Computed values

compound, space group, method, remark, energy of mixing from KCaAs and KCaBi in the P4/nmm structure [meV/atom]
K₂Ca₂BiAs, #99, r2SCAN+SOC, doubtful: it includes the strain energy of another functional's geometry, 14.74